DFT results

compound & space group & system & theory & result & experiment \\
\hline
rhombohedral MnIn$_{2}$TiO$_{6}$ & R3, rhombohedral & - & r2SCAN+U & bulk over shear modulus 2.63; longitudinal sound speed 6.47 km/s; transverse sound speed 3.25 km/s; mean sound speed 3.65 km/s; Debye temperature 477 K; minimum lattice thermal conductivity 1.4 W/(m K) & - \\
monoclinic NaV$_{2}$AsO$_{8}$ & C2/m, monoclinic & - & DFT-HSE06 & theoretical least direct gap 4.33 eV; theoretical band gap with spin-orbit coupling 3.99 eV & - \\
Rb4KTl3I8 & R-3m & - & r2SCAN+rVV10 & field gradient Vzz (K) 0.23 ×10²¹ V/m²; field gradient's asymmetry (K) 0.00; quadrupole coupling size (K) 0.341 MHz; highest NQR line (K) 0.171 MHz; field gradient Vzz (Tl) 1.03 ×10²¹ V/m²; field gradient's asymmetry (Tl) 0.15 & - \\
trigonal Pd$_{3}$P$_{2}$Se$_{6}$S$_{2}$ & P$\bar{3}$m1, trigonal & - & r2SCAN+rVV10 & gap slope with pressure -204 meV/GPa; theoretical gap slope with log volume 3.78 eV; theoretical least direct gap slope with log volume 3.45 eV; hydrostatic bulk modulus 18.5 GPa & - \\
tetragonal TiCuSb & I4/mmm, tetragonal & - & DFT-r2SCAN & interband ε2 (3 eV) 13; interband ε2 (5 eV) 12 & - \\
orthorhombic Ba$_{2}$AgF$_{6}$ & Cmce, orthorhombic & - & DFT-r2SCAN & field gradient Vzz (Ag) -12.2 ×10²¹ V/m²; field gradient's asymmetry (Ag) 0.07; field gradient Vzz (Ba) 4.74 ×10²¹ V/m²; field gradient's asymmetry (Ba) 0.51; quadrupole coupling size (Ba) 27.0 MHz; highest NQR line (Ba) 14.1 MHz & - \\
δ-Cu$_{7}$In$_{3}$ & - & - & DFT-r2SCAN & reflectance (450 nm) 68 %; reflectance (550 nm) 68 %; reflectance (633 nm) 67 %; reflectance (650 nm) 67 % & - \\
tetragonal spinel cupric chromite & - & (101) slab, Cu-terminated, with 2 O beneath, from the bulk band edges & DFT-r2SCAN & surface ionization energy 6.03 eV & - \\
Ce3PuO8 & R-3m & - & DFT-HSE06 & theoretical band gap 2.55 eV & - \\
orthorhombic ZnSn$_{2}$O$_{5}$ & Cmcm, orthorhombic & O self-interstitial, growth conditions most conducive to defect formation & r2SCAN with HSE06 band edges & formation energy with Fermi level at valence band top (charge +2) 1.30 eV; formation energy with Fermi level at valence band top (charge +1) 1.74 eV; formation energy with Fermi level at valence band top (charge 0) 2.57 eV; formation energy with Fermi level at valence band top (charge -1) 4.89 eV; formation energy with Fermi level at valence band top (charge -2) 6.25 eV & - \\
TiB$_{2}$ on InAlP$_{2}$(001) & - & - & DFT-r2SCAN & interface energy 1.82 J/m² & - \\
hexagonal Tl$_{2}$HfSi$_{3}$O$_{9}$ & P6$_{3}$/m, hexagonal & - & DFT-r2SCAN & mean Bader charge (Tl) 0.83 e; mean Bader charge (Hf) 2.83 e; mean Bader charge (Si) 3.33 e; mean Bader charge (O) -1.61 e & - \\
K$_{4}$Al$_{3}$Si$_{3}$O$_{12}$Cl sodalite & - & - & DFT-r2SCAN & elastic constant (C11) 117 GPa; elastic constant (C12) 61.4 GPa; elastic constant (C44) 41.6 GPa & - \\
monoclinic Sn$_{2}$Nb$_{2}$O$_{7}$ & C2/m, monoclinic & start: r²SCAN & GW (G0W0@r2SCAN) & theoretical band gap 3.13 eV & Sn2Nb2O7 (pyrochlore, Fd-3m): band gap = 2.4 eV \\
monoclinic HgPoI & C2/m, monoclinic & - & r2SCAN+rVV10 & energy above hull 33 meV/atom; cohesive energy 1.75 eV/atom; density 7.73 g/cm³; formation energy with spin-orbit coupling -0.174 eV/atom & - \\
Mn2Pd3CuIn2 & R3m & - & DFT-r2SCAN & states at the Fermi level 0.33 per eV per atom & - \\